Simulation summary

At the DFT-r2SCAN level, CaLa2Zn2 in P4/mbm, no. 127 shows a mean Bader charge (Ca) of 1.03 e, a mean Bader charge (La) of 0.97 e and a mean Bader charge (Zn) of -1.48 e.
According to DFT-r2SCAN, the (10-1) surface of Ca3Fe3N5 in P-1 (ending in Ca over Fe) has an outer atoms move out from slab middle (Ca) of -0.22 Å.
At the DFT-HSE06 level, N on O's site next to interstitial H in monoclinic ZrO2 in P21/c (remark: N_O–H_i(+5) may not be converged) shows a net spin moment (charge +5) of 1 μB.
At the DFT-r2SCAN level, TiWRe in P4mm, no. 99 shows a bulk modulus of 262 GPa.
At the DFT-r2SCAN level, a (131)-oriented surface of ErNiSi3 in Cmmm, no. 65 (outermost layer NiSi3, subsurface 2 Er) shows a surface energy of 1.44 J/m².
At the DFT-r2SCAN level, Ti4PdIn in P4/mmm, no. 123 shows a wavelength (dip in reflectance) of 420 nm and a reflectance (dip in reflectance) of 46 %.
According to r2SCAN with HSE06 band edges, the H interstitial (H_i) in SrCF in C2/m, no. 12 (in the growth that favours it most) has a formation energy with Fermi level in mid gap of 0.90 eV.
According to DFT-PBEsol, Mn4Pd4Ge in I4/mmm, no. 139 (on the lattice of Ag4Pd4Ge) has a lowest optical phonon at the zone centre (negative if imaginary) of 84.91 cm⁻¹.
According to DFT-r2SCAN, Li4PtGeO6 in C2 has a field gradient Vzz (Ge) of 1.67 ×10²¹ V/m², a field gradient's asymmetry (Ge) of 0.69, a quadrupole coupling size (Ge) of 7.92 MHz and a highest NQR line (Ge) of 1.27 MHz.
At the r2SCAN+rVV10 level, a neutral missing Rb atom (v_Rb) in RbCaLaBr6 in P-31c, no. 163 (Rb-rich) shows a formation energy of 5.76 eV.
At the DFT-r2SCAN level, Ba3CaH2S3 in P4/mmm, no. 123 shows a density of 3.83 g/cm³, an energy above competing phases of 34 meV/atom and a cohesive energy of 4.22 eV/atom.
According to DFT-r2SCAN, Cu3AsS3 in C2/c, no. 15 has an electron effective mass of 0.63 electron masses.
According to DFT-r2SCAN, K4HgF6 in R-3c, no. 167 has an energy above hull of 11 meV/atom, a cohesive energy of 3.42 eV/atom, a density of 3.97 g/cm³ and a formation energy with spin-orbit coupling of -2.582 eV/atom.
At the DFT-r2SCAN level, Ca2Pd4GeP3 in P-4m2, no. 115 shows an interband ε2 (0.5 eV) of 59, an interband ε2 (0.75 eV) of 39, an interband ε2 (1 eV) of 29, an interband ε2 (1.25 eV) of 23, an interband ε2 (1.5 eV) of 20 and an interband ε2 (2 eV) of 10.
According to r2SCAN+rVV10 shifted to the HSE06 gap, cubic antiperovskite Sr3AsN has a direct absorption at 589 nm of 3.6 per μm and an efficiency of an ideal solar cell 0.5 μm thick by direct absorption of 27.5 %.
According to HSE06 + SOC, holes in Cs2TeI6 in Fm-3m has a Seebeck coefficient at 900 K (doping 1e+18 per cm³) of 744 μV/K, a Seebeck coefficient at 900 K (doping 1e+19 per cm³) of 547 μV/K, a Seebeck coefficient at 900 K (doping 1e+20 per cm³) of 349 μV/K and a Seebeck coefficient at 900 K (doping 1e+21 per cm³) of 148 μV/K.